DFT results

r2SCAN+rVV10 run on C2H10N12O (P-1) finished: electron mass (along a) = 2.5 m_e, electron mass (at 7° from [11−1]) = 40 m_e
r2SCAN+rVV10 run on C10H16O4S2 (P-1) finished: electron mass (at 13° from [1−1−1]) = 1.8 m_e, electron mass (at 17° from [1−11]) = 6.9 m_e, electron mass (at 16° from [11−1]) = 8.8 m_e
r²SCAN run on KLiYF5 (P21/c) finished: electron mass (along b) = 0.65 m_e, electron mass (at 4° from [101]) = 0.67 m_e, electron mass (at 3° from [10−1]) = 0.72 m_e
r2SCAN+U run on SrCaV2O6 (Pmc21) finished: electron mass (along c) = 0.61 m_e, electron mass (along b) = 0.68 m_e, electron mass (along a) = 5.6 m_e
r²SCAN run on Pb2Pd(SeO3)2Cl2 (P21/c) finished: electron mass (along b) = 1.8 m_e, electron mass (at 10° from c) = 2.1 m_e, electron mass (at 10° from the normal to the bc plane) = 2.6 m_e
r2SCAN+U run on CoAs2Te2O10 (P-1) finished: electron mass (at 10° from c) = 0.59 m_e, electron mass (at 12° from the normal to the ac plane) = 0.92 m_e, electron mass (at 10° from the normal to the bc plane) = 2.1 m_e
r2SCAN+rVV10 run on Rb2RhSe2 (Immm) finished: electron mass (along a) = 1.1 m_e, electron mass (along b) = 4.6 m_e, electron mass (along c) = 5.7 m_e
r2SCAN+rVV10 run on PbLa2Br8 (C2/m) finished: electron mass (at 33° from c) = 3.7 m_e, electron mass (along b) = 4.2 m_e, electron mass (at 13° from [101]) = 8.0 m_e
r²SCAN run on Li8N2Te (I41md) finished: electron mass (in the ab plane) = 0.42 m_e, electron mass (along c) = 1.2 m_e
r²SCAN run on RhP3O9 (Cc) finished: electron mass (at 4° from the normal to the bc plane) = 5.7 m_e, electron mass (along b) = 8.5 m_e, electron mass (at 4° from c) = 16 m_e
r2SCAN+rVV10 run on SO2ClF (Pca21) finished: electron mass (along a) = 1.2 m_e, electron mass (along c) = 1.4 m_e, electron mass (along b) = 2.6 m_e
r²SCAN run on Ag9AlS6 (P1) finished: electron mass (at 6° from the normal to the ab plane) = 0.13 m_e, electron mass (at 26° from the normal to the bc plane) = 0.16 m_e, electron mass (at 2° from b) = 0.18 m_e
r²SCAN run on Ag2Zn(CO3)2 (C2/m) finished: electron mass (along b) = 0.42 m_e, electron mass (at 12° from a) = 0.51 m_e, electron mass (at 12° from the normal to the ab plane) = 0.82 m_e
r2SCAN+rVV10 run on Tl2HgCl4 (Pbam) finished: electron mass (along c) = 0.65 m_e, electron mass (along b) = 0.78 m_e, electron mass (along a) = 3.5 m_e
r2SCAN+U+rVV10 run on Cs3TlCo2Br8 (P-3m1) finished: electron mass (in the ab plane) = 20 m_e
r²SCAN run on NbVCo2Sn2 (Pm) finished: electron mass (at 2° from the normal to the ab plane) = 0.44 m_e, electron mass (along b) = 0.76 m_e, electron mass (at 2° from a) = 0.85 m_e